DFT results

## AlSnF7 (aluminum tin fluoride) [Cmcm]
r2SCAN results
V_avg (vs. Li, lower cutoff 1.5 V): 3.13 V
Li storage capacity down to 1.5 V: 385 mAh/g
volume expansion on discharge to 1.5 V vs. Li metal: 35 %